{"formula": "Bi2MgTe4", "sg": "R-3m", "xc": "r2SCAN+rVV10", "isochoric heat capacity (50 K) [J/(mol K)]": 98.7, "isochoric heat capacity (100 K) [J/(mol K)]": 146.3, "isochoric heat capacity (200 K) [J/(mol K)]": 166.6, "isochoric heat capacity (298 K) [J/(mol K)]": 170.8, "isochoric heat capacity (600 K) [J/(mol K)]": 173.6, "isochoric heat capacity (1000 K) [J/(mol K)]": 174.3}
{"formula": "WYBa2O6", "sg": "P4_2/m", "xc": "r2SCAN+U", "isochoric heat capacity (50 K) [J/(mol K)]": 53, "isochoric heat capacity (100 K) [J/(mol K)]": 114, "isochoric heat capacity (200 K) [J/(mol K)]": 178, "isochoric heat capacity (298 K) [J/(mol K)]": 208, "isochoric heat capacity (600 K) [J/(mol K)]": 237, "isochoric heat capacity (1000 K) [J/(mol K)]": 245}
{"formula": "La(SeO4)F", "sg": "C2/m", "xc": "r2SCAN", "isochoric heat capacity (50 K) [J/(mol K)]": 35.7, "isochoric heat capacity (100 K) [J/(mol K)]": 72.1, "isochoric heat capacity (200 K) [J/(mol K)]": 113.4, "isochoric heat capacity (298 K) [J/(mol K)]": 134.4, "isochoric heat capacity (600 K) [J/(mol K)]": 160.3, "isochoric heat capacity (1000 K) [J/(mol K)]": 168.7}
{"formula": "Sn2Er2O7", "sg": "Fd-3m", "xc": "r2SCAN", "isochoric heat capacity (50 K) [J/(mol K)]": 38, "isochoric heat capacity (100 K) [J/(mol K)]": 94, "isochoric heat capacity (200 K) [J/(mol K)]": 172, "isochoric heat capacity (298 K) [J/(mol K)]": 212, "isochoric heat capacity (600 K) [J/(mol K)]": 255, "isochoric heat capacity (1000 K) [J/(mol K)]": 267}
{"formula": "thiospinel FeCo2S4", "xc": "r2SCAN", "isochoric heat capacity (50 K) [J/(mol K)]": 17.5, "isochoric heat capacity (100 K) [J/(mol K)]": 65.8, "isochoric heat capacity (200 K) [J/(mol K)]": 128.8, "isochoric heat capacity (298 K) [J/(mol K)]": 151.2, "isochoric heat capacity (600 K) [J/(mol K)]": 168.0, "isochoric heat capacity (1000 K) [J/(mol K)]": 172.2}
{"formula": "WTi", "sg": "Cmmm", "xc": "r2SCAN", "isochoric heat capacity (50 K) [J/(mol K)]": 12.4, "isochoric heat capacity (100 K) [J/(mol K)]": 31.0, "isochoric heat capacity (200 K) [J/(mol K)]": 43.6, "isochoric heat capacity (298 K) [J/(mol K)]": 46.8, "isochoric heat capacity (600 K) [J/(mol K)]": 49.2, "isochoric heat capacity (1000 K) [J/(mol K)]": 49.6}
{"formula": "SrBPO5", "sg": "P3_121", "xc": "r2SCAN", "isochoric heat capacity (50 K) [J/(mol K)]": 21.6, "isochoric heat capacity (100 K) [J/(mol K)]": 51.2, "isochoric heat capacity (200 K) [J/(mol K)]": 92.0, "isochoric heat capacity (298 K) [J/(mol K)]": 121.6, "isochoric heat capacity (600 K) [J/(mol K)]": 168.0, "isochoric heat capacity (1000 K) [J/(mol K)]": 186.4}
{"formula": "alpha-RbN3", "xc": "r2SCAN", "isochoric heat capacity (50 K) [J/(mol K)]": 32.4, "isochoric heat capacity (100 K) [J/(mol K)]": 53.6, "isochoric heat capacity (200 K) [J/(mol K)]": 66.0, "isochoric heat capacity (298 K) [J/(mol K)]": 72.8, "isochoric heat capacity (600 K) [J/(mol K)]": 84.8, "isochoric heat capacity (1000 K) [J/(mol K)]": 92.0}